First-principles data

rVV10 gives W3NbGeSi7 (P4mm, No. 99) a unit cell volume (Z = 1) of 172.8 Å³. HSE06 hybrid DFT predicts that LaTa2Ru3 (P4/mmm) has a unit cell volume (Z = 1) of 106.9 Å³. r2SCAN meta-GGA gives Pd2SiGe (P21) (remark: doubtful: it relaxed to a cell whose proportions differ from the given one's by over 8%) a unit cell volume of 128.4 Å³, a number of atoms in the cell of 8 and a volume per atom of 16.05 Å³. r2SCAN meta-GGA predicts that ScNi5P2 (Immm, No. 71) has a unit cell volume of 194.1 Å³ and a number of formula units Z of 2. r²SCAN+rVV10 predicts that CuMoS2 (Pc, No. 7) has a unit cell volume (32 atoms) of 526.7 Å³. r2SCAN meta-GGA predicts that ZnO (I4/m) has a unit cell volume of 224.3 Å³ and a number of atoms in the cell of 16. r2SCAN meta-GGA gives CaHoGaO4 (Pnma, No. 62) a unit cell volume of 389.2 Å³ and a number of atoms in the cell of 28. EAM (force field) predicts that Ti2Mo9Cu (C2/m, No. 12) has a unit cell volume of 377.5 Å³, a number of formula units Z of 2 and a volume per atom of 15.73 Å³.